DFT results

Formula & Symmetry & Functional & Result \\
\hline
PtRu$_{2}$Ni & P$\bar{6}$m2 & PET-OMat-S (machine-learned potential) & cell volume (4 atoms) 54.50 Å³ \\
titanium aluminum carbide 312 & P6$_{3}$/mmc & LDA & cell volume 146.2 Å³; number of formula units Z 2 \\
Cs$_{2}$LiAlF$_{6}$ & Fm$\bar{3}$m & r2SCAN & conventional cell volume 610.8 Å³; number of atoms in the cell 40; volume per atom 15.27 Å³ \\
bismuth arsenide & R3m & PBEsol & volume of the unit cell (hexagonal axes) 163.4 Å³; number of atoms in the cell 6 \\
LaCd$_{2}$Ge$_{2}$ & P$\bar{3}$m1 & PBEsol & volume of the unit cell 120.6 Å³; number of atoms in the cell 5 \\
Zr$_{3}$Ta$_{5}$N$_{6}$ & C2/m & r2SCAN+SOC & cell volume V (28 atoms) 348.9 Å³ \\
TiNiIrSn & I$\bar{4}$m2 & HISS & unit cell volume 120.1 Å³; number of formula units Z 2; volume per atom 15.01 Å³ \\
tetragonal Hf2SrBaO6 & P4/mmm, tetragonal & RPBE & unit cell volume (10 atoms) 148.0 Å³; volume per atom 14.80 Å³ \\
La$_{3}$TiIn$_{12}$ & P4/mmm & r2SCAN & unit cell volume 410.7 Å³; number of atoms in the cell 16 \\
Mg$_{2}$Zn$_{3}$O$_{5}$ & R3m & MACE-MPA-0 (machine-learned potential) & cell volume V (hexagonal axes, 30 atoms) 370.0 Å³; volume per atom 12.33 Å³ \\
MoIrGe$_{2}$ & P2$_{1}$ & MACE-MPA-0 (machine-learned potential) & unit cell volume (Z = 2) 121.2 Å³ \\
La7In & Fm-3m & AM05 & cell volume 1047 Å³; number of formula units Z 4 \\